Simulation summary

r2SCAN+rVV10 gives Ba2ScAlTe5 (barium scandium aluminum telluride) [#36] (at 600 K) a cubic forces at classical thermal displacements percent of harmonic of 29, a four phonon percent of heat carrying phonons scattering of 17 and a tunnelling percent of conductivity of 22. r2SCAN meta-GGA predicts that Sc4TaRu5 [P4/mmm] has a shear modulus of 77.2 GPa, a Young's modulus of 202 GPa, a Poisson ratio of 0.31, a density of 8.90 g/cm³, a hydrostatic bulk modulus of 172 GPa and a universal anisotropy index of 0.46. r2SCAN+rVV10 shifted to the HSE06 gap gives RbPbYO3 (rubidium lead yttrium oxide) [#11] an onset of direct absorption at 1 per μm of 4.09 eV, a theoretical onset above band gap of 0.15 eV, an onset of direct absorption at 10 per μm of 4.53 eV, a direct absorption at 589 nm of 0.00 per μm and an efficiency of an ideal solar cell 0.5 μm thick by direct absorption of 0.0 %. r2SCAN+rVV10 gives C9H8MgN2O6 [#9] an energy above hull of 147 meV/atom, a cohesive energy of 5.21 eV/atom and a density of 1.79 g/cm³. r2SCAN+U+rVV10 predicts that Cr18Si5O33(CH3)5(BO3) [#143] has a volume of 11 Å³ per atom. r2SCAN meta-GGA predicts that a random solid solution of Ba(YxLa1−x)2PdO5 (x = 0.75) [#127] has a mixing energy of 9.6 meV/atom, an interaction parameter of 0.230 eV per shared site, a density of 6.78 g/cm³ and a volume above Vegard's law of 0.2 %. r2SCAN meta-GGA gives the La-Ir-Cu-Ga compound LaIrCuGa2 [#129] an absorption of a small sphere in water (400 to 700 nm) of 19 μm²/μm³ and an absorption of a small sphere in water (700 to 1350 nm) of 5.6 μm²/μm³. r2SCAN meta-GGA predicts that Zr4CuP (zirconium copper phosphide) [#124] has a highest mode slope of 4.1 cm-1/GPa, a highest mode Gruneisen parameter of 1.63, a least Gruneisen parameter of modes from 50 cm-1 of 0.2 and a bulk modulus of 126 GPa. r2SCAN+rVV10 with HSE06 band edges gives ML tin disulfide/copper(100) (remark: the sheet didn't stay whole; this method failed a lab check: a barrier's change between two contacts, against spectra) an electron barrier of 0.757 eV and a hole barrier of 1.71 eV. r2SCAN meta-GGA gives the La-Mg-Pd compound LaMgPd [#62] an elastic constant (C11) of 82.9 GPa, an elastic constant (C12) of 59.4 GPa, an elastic constant (C13) of 42.0 GPa, an elastic constant (C22) of 79.0 GPa, an elastic constant (C23) of 60.7 GPa and an elastic constant (C33) of 82.0 GPa. r2SCAN meta-GGA gives the Sr-Pt-Ga compound Sr2Pt2Ga [#15] an interband ε2 (3 eV) of 7.9 and an interband ε2 (5 eV) of 6.2. r2SCAN meta-GGA gives zinc-blende CdSe [F-43m] a lattice thermal conductivity in its best direction at 300 K by the Boltzmann equation in r2SCAN of 8.27 W/(m K).